Computed values

PBEsol predicts that SnSi4Ge2C [No. 8] (biaxially strained by -1.5% in the (001) plane) has a lowest Γ-point phonon frequency excluding acoustic modes (imaginary reported as negative) of 51.01 cm⁻¹.